TiNb₄Mo₃ (P4/mmm, no. 123) by r2SCAN meta-GGA -> resistivity times mean free path 6.9 10⁻¹⁶ Ω m², resistivity times mean free path, along the best axis 5.7 10⁻¹⁶ Ω m², resistivity times mean free path, along the worst axis 11.2 10⁻¹⁶ Ω m², spin polarisation of the current, negative for the minority spin 0.00 %